We ran r2SCAN+rVV10 on a configurationally random alloy of V2O4.875Te0.125 [Pmmn] (remark: The cell didn't keep the structure that is given, since its atoms moved up to 2.7 Å from their sites, so its values are those of a distorted form) and found that its average V–O bond length is 1.84 Å and its average V–Te bond length is 3.66 Å.